First-principles data

## K2ScNpTe4 (space group P2/m, monoclinic)
r2SCAN+rVV10 results
net moment: 0.00 μB per formula unit

## Bi2PoO2 (space group I4/mmm)
DFT (r2SCAN) results
net moment: 0.00 μB per formula unit